Simulation summary

According to DFT-PBEsol, orthorhombic InAl3 in Cmmm has a density of electronic states g(E) within roughly 0.4 eV on either side of the Fermi level of 0.414 states/eV per atom.